DFT results

With r2SCAN meta-GGA, we obtain for SrSnV2O8 (space group #164) a gap slope with pressure of 27.2 meV/GPa, a theoretical gap slope with log volume of -2.11 eV, a theoretical least direct gap slope with log volume of -2.06 eV and a hydrostatic bulk modulus of 77.5 GPa.
Calculations on CaY2HfO6 (space group #146) with r2SCAN meta-GGA yield a gap slope with pressure of 13.6 meV/GPa, a theoretical gap slope with log volume of -1.87 eV, a theoretical least direct gap slope with log volume of -1.38 eV and a hydrostatic bulk modulus of 138 GPa.
Calculations on Sm2OSeF2 (space group #176) with r2SCAN meta-GGA (remark: 4f levels left out) yield a gap slope with pressure of -7.0 meV/GPa, a theoretical gap slope with log volume of 0.65 eV, a theoretical least direct gap slope with log volume of 0.57 eV and a hydrostatic bulk modulus of 93.3 GPa.
Calculations on Ba2LaMnSe5 (space group Cmc21) with r²SCAN+rVV10 yield a gap slope with pressure of 10.7 meV/GPa, a theoretical gap slope with log volume of -0.42 eV, a theoretical least direct gap slope with log volume of -0.31 eV, a log moment slope with log volume of -0.02 and a hydrostatic bulk modulus of 38.6 GPa.
With r²SCAN+rVV10, we obtain for Mg3HgTe4 (space group #215) a gap slope with pressure of 50.5 meV/GPa, a theoretical gap slope with log volume of -2.00 eV, a theoretical least direct gap slope with log volume of -2.00 eV and a hydrostatic bulk modulus of 39.5 GPa.
With r²SCAN+U, we obtain for MnSnGeO5 (space group #15) a gap slope with pressure of -23.6 meV/GPa, a theoretical gap slope with log volume of 2.17 eV, a log moment slope with log volume of 0.04 and a hydrostatic bulk modulus of 91.8 GPa.
With r2SCAN meta-GGA, we obtain for rhombohedral LiNbO3 (space group #161) a gap slope with pressure of 7.0 meV/GPa, a theoretical gap slope with log volume of -0.81 eV and a hydrostatic bulk modulus of 116 GPa. Measurements on LiNbO3 (R3c) find a bulk modulus of 112 GPa.
Calculations on LiMo2SbO8 (space group #15) with r2SCAN meta-GGA yield a gap slope with pressure of -16.7 meV/GPa, a theoretical gap slope with log volume of 1.09 eV, a theoretical least direct gap slope with log volume of 1.11 eV and a hydrostatic bulk modulus of 65.4 GPa.
With r²SCAN+U, we obtain for Tl2Co(SO4)2·6H2O (space group #14) a gap slope with pressure of -28.3 meV/GPa, a theoretical gap slope with log volume of 0.78 eV, a theoretical least direct gap slope with log volume of 0.62 eV, a log moment slope with log volume of -0.01 and a hydrostatic bulk modulus of 27.7 GPa.
Calculations on PdPtF6 (space group #148) with r2SCAN meta-GGA yield a gap slope with pressure of 3.6 meV/GPa, a theoretical gap slope with log volume of -0.15 eV, a theoretical least direct gap slope with log volume of -1.80 eV, a log moment slope with log volume of 0.01 and a hydrostatic bulk modulus of 41.9 GPa.
With r²SCAN+rVV10, we obtain for HgCdTe2 (space group #60) a gap slope with pressure of -174 meV/GPa, a theoretical gap slope with log volume of 3.71 eV, a theoretical least direct gap slope with log volume of 3.69 eV and a hydrostatic bulk modulus of 21.3 GPa.
With r²SCAN+rVV10, we obtain for BaC2O4·2H2O (space group #14) a gap slope with pressure of -31.3 meV/GPa, a theoretical gap slope with log volume of 1.34 eV, a theoretical least direct gap slope with log volume of 1.18 eV and a hydrostatic bulk modulus of 42.8 GPa.
Calculations on Zr2Pt2GaBi (space group #122) with r2SCAN meta-GGA yield a gap slope with pressure of 11.5 meV/GPa, a theoretical gap slope with log volume of -1.56 eV, a theoretical least direct gap slope with log volume of -1.56 eV and a hydrostatic bulk modulus of 136 GPa.
Calculations on Mn5VO12 (space group #12) with r²SCAN+U+rVV10 yield a gap slope with pressure of -3.5 meV/GPa, a theoretical gap slope with log volume of 0.15 eV, a log moment slope with log volume of 0.10 and a hydrostatic bulk modulus of 44.2 GPa.
Calculations on Rb3AuPb4 (space group #59) with r2SCAN meta-GGA yield a gap slope with pressure of -71.0 meV/GPa, a theoretical gap slope with log volume of 0.96 eV, a theoretical least direct gap slope with log volume of 2.36 eV and a hydrostatic bulk modulus of 13.5 GPa.
Calculations on CaNi2RuO6 (space group R3) with r²SCAN+U yield a gap slope with pressure of 6.3 meV/GPa, a theoretical gap slope with log volume of -0.95 eV, a theoretical least direct gap slope with log volume of -1.44 eV, a log moment slope with log volume of 0.45 and a hydrostatic bulk modulus of 150 GPa.
With r2SCAN meta-GGA, we obtain for Mg2ZnO3 (space group #9) a gap slope with pressure of 27.0 meV/GPa, a theoretical gap slope with log volume of -3.59 eV, a theoretical least direct gap slope with log volume of -3.77 eV and a hydrostatic bulk modulus of 133 GPa.
Calculations on ZnVF5 (space group #15) with r²SCAN+U yield a gap slope with pressure of -6.6 meV/GPa, a theoretical gap slope with log volume of 0.59 eV, a theoretical least direct gap slope with log volume of 0.50 eV, a log moment slope with log volume of 0.08 and a hydrostatic bulk modulus of 89.0 GPa.
Calculations on CuC5N2H5I (space group P-1) with r²SCAN+rVV10 yield a gap slope with pressure of -68.6 meV/GPa, a theoretical gap slope with log volume of 1.11 eV, a theoretical least direct gap slope with log volume of 1.11 eV and a hydrostatic bulk modulus of 16.1 GPa.
Calculations on La5AlSi2O13 (space group #6) with r2SCAN meta-GGA yield a gap slope with pressure of 30.7 meV/GPa, a theoretical gap slope with log volume of -3.92 eV, a theoretical least direct gap slope with log volume of -3.92 eV and a hydrostatic bulk modulus of 128 GPa.
With r2SCAN meta-GGA, we obtain for Mg3(AsO4)2 (space group #14) a gap slope with pressure of 53.3 meV/GPa, a theoretical gap slope with log volume of -3.59 eV, a theoretical least direct gap slope with log volume of -3.79 eV and a hydrostatic bulk modulus of 67.3 GPa.
With r²SCAN+U, we obtain for TaMo2O8 (space group #8) a gap slope with pressure of -63.7 meV/GPa, a theoretical gap slope with log volume of 0.96 eV, a theoretical least direct gap slope with log volume of 0.91 eV, a log moment slope with log volume of 0.08 and a hydrostatic bulk modulus of 15.0 GPa.
Calculations on Ba2La2CoW2O12 (space group #166) with r²SCAN+U yield a gap slope with pressure of -16.3 meV/GPa, a theoretical gap slope with log volume of 1.99 eV, a theoretical least direct gap slope with log volume of 1.76 eV, a log moment slope with log volume of -0.02 and a hydrostatic bulk modulus of 122 GPa.
Calculations on La2MgZnSe5 (space group #36) with r2SCAN meta-GGA yield a gap slope with pressure of -23.1 meV/GPa, a theoretical gap slope with log volume of 1.49 eV, a theoretical least direct gap slope with log volume of 0.74 eV and a hydrostatic bulk modulus of 64.7 GPa.
Calculations on YScO3 (space group R-3) with r2SCAN meta-GGA yield a gap slope with pressure of 12.0 meV/GPa, a theoretical gap slope with log volume of -1.95 eV, a theoretical least direct gap slope with log volume of -2.68 eV and a hydrostatic bulk modulus of 163 GPa.
With r2SCAN meta-GGA, we obtain for GeO2 (space group Ima2) a gap slope with pressure of 63.6 meV/GPa, a theoretical gap slope with log volume of -1.33 eV, a theoretical least direct gap slope with log volume of -1.67 eV and a hydrostatic bulk modulus of 20.9 GPa. Experiment gives GeO2 (amorphous) a bulk modulus of 23.9 GPa.
Calculations on CaAgCuF6 (space group #163) with r2SCAN meta-GGA yield a gap slope with pressure of -28.4 meV/GPa, a theoretical gap slope with log volume of 1.37 eV, a theoretical least direct gap slope with log volume of 1.37 eV, a log moment slope with log volume of 0.55 and a hydrostatic bulk modulus of 48.1 GPa.
With r²SCAN+U, we obtain for ZnCr2O6 (space group #12) a gap slope with pressure of -3.6 meV/GPa, a theoretical gap slope with log volume of 0.15 eV, a theoretical least direct gap slope with log volume of 1.47 eV, a log moment slope with log volume of 0.10 and a hydrostatic bulk modulus of 41.6 GPa.
With r2SCAN meta-GGA, we obtain for Pb2(BO3)Br (space group P321) a gap slope with pressure of -4.7 meV/GPa, a theoretical gap slope with log volume of 0.14 eV, a theoretical least direct gap slope with log volume of 0.22 eV and a hydrostatic bulk modulus of 29.6 GPa.
With r²SCAN+U, we obtain for Ca2InMoO6 (space group #12) a gap slope with pressure of -0.7 meV/GPa, a theoretical gap slope with log volume of 0.10 eV, a theoretical least direct gap slope with log volume of 0.35 eV, a log moment slope with log volume of 0.36 and a hydrostatic bulk modulus of 157 GPa.
Calculations on Ba4BiAsO (space group #63) with r²SCAN+rVV10 yield a gap slope with pressure of -39.8 meV/GPa, a theoretical gap slope with log volume of 1.54 eV, a theoretical least direct gap slope with log volume of 1.67 eV and a hydrostatic bulk modulus of 38.7 GPa.
Calculations on C14H18O6 (space group P-1) with r²SCAN+rVV10 yield a gap slope with pressure of -75.9 meV/GPa, a theoretical gap slope with log volume of 1.10 eV, a theoretical least direct gap slope with log volume of 1.03 eV and a hydrostatic bulk modulus of 14.5 GPa.